Simulation summary

At the r2SCAN level, NiSrO3 in No. 186 shows a refractive index n⊥ for polarisation normal to c of 2.122 and a nc of 2.829.

According to r2SCAN, In2Y2SeS3 in No. 156 has a refractive index n⊥ for polarisation normal to c of 2.766 and a nc of 2.911.

According to r2SCAN and r2SCAN+rVV10, InAuSe2 in No. 121 has a refractive index n⊥ for polarisation normal to c of 2.683 and a nc of 2.526.